First-principles data

[SevenNet-l3i5+D3(BJ) (machine-learned potential)] Sb3AsS6 (Pmc21), atomically thin sheet, 2-layer: cleavage energy E_cl = 0.6 J/m2